tetragonal titanium vanadium silicide (TiVSi) in P4/nmm | MACE-MPA-0 (machine-learned potential) | lowest zone-center optical phonon frequency (negative if imaginary): 152.9 cm-1
monoclinic Ca1 Ge2 O7 Ti1 in C2 | DFT (r2SCAN) | ε_inf: 3.89 | refractive index: 1.97 | double refraction: 0.046 | reflectance R (hν < Eg): 0.107 | optical polarizability: 16.0 Å³ per formula unit | frequency of the highest polar LO mode: 906 cm-1
TiRe3S5Te3 in P3m1 | rVV10 (remark: without LO-TO splitting) | highest-frequency Γ mode without LO–TO splitting: 386 cm-1
monoclinic barium plutonium chloride (BaPuCl5) in C2/c | r²SCAN+U | chlorine 3p band centre (filled states only, valence band top at zero): -2.65 eV
rhombohedral YMg3Ni8 intermetallic in R3m | DFT (r2SCAN) | avg. Bader charge (Y): 1.53 e | avg. Bader charge (Mg): 1.58 e | avg. Bader charge (Ni): -0.78 e
rhombohedral SrAl2Zn2Ga2 intermetallic in R-3m | PET-OMat-S (machine-learned potential) (remark: without LO-TO splitting) | highest-frequency Γ mode without LO–TO splitting: 229 cm-1
Cu2MnPaO6 in P1 | r²SCAN+U | E_above_hull: 133 meV/atom | ρ_calc: 7.25 g cm⁻³ | DFT+SOC formation energy: -2.106 eV/atom
SiSe glass (atomic ratio Si:Se = 37:63) | r²SCAN+rVV10 (remark: a learned potential made the glass) | harmonic cV at 100 K: 0.227 kJ/(kg K) | harmonic cV at 150 K: 0.286 kJ/(kg K) | harmonic cV at 200 K: 0.325 kJ/(kg K) | harmonic cV at 250 K: 0.350 kJ/(kg K) | harmonic cV at 300 K: 0.366 kJ/(kg K) | harmonic cV at 400 K: 0.385 kJ/(kg K)
orthorhombic Rh2Sn intermetallic in Pnma | DFT (r2SCAN) | intraband plasma frequency: 2.85 eV | r.m.s. Fermi speed: 3.12 ×10⁵ m/s | figure of merit ρ0λ: 21.3 ×10⁻¹⁶ Ω m² | min. plasma freq.: 2.55 eV | Drude plasma energy (maximum over directions): 3.33 eV | resistivity × MFP along the best axis: 18.2 ×10⁻¹⁶ Ω m²
cubic MnGa4 intermetallic in Im-3m | DFT (r2SCAN) | ΔEf: -0.14 eV/atom
orthorhombic calcium indium aluminum sulfide (Ca2InAlS5) in Cmc21 | hybrid DFT (HSE06) | computed lowest direct bandgap: 3.12 eV | computed band gap with SOC: 3.05 eV
Pb2As3O6Cl in Pnma | r²SCAN+rVV10 | largest phonon frequency in the Brillouin zone: 788 cm-1 | average phonon wavenumber: 288 cm-1 | ΘD from the first moment of the phonon DOS: 553 K | widest phononic band gap: 47 cm-1 | ZPE: 53.6 meV/atom | heat capacity per unit mass at constant volume and 298 K: 0.317 kJ/(kg K)